Q: What does r2SCAN+rVV10 give for the (001) surface of chalcostibite CuSbS2 (Pnma) (ending in CuS over S)?
A: The specific surface energy is 0.41 J/m².

Task: estimate the r2SCAN with HSE06 band edges result for Ba vacancy in BaHfSi3O9 (P-6c2) (in the growth that favours it most) (remark: further charges may be stable).
Answer: formation energy (EF = Eg/2) 0.93 eV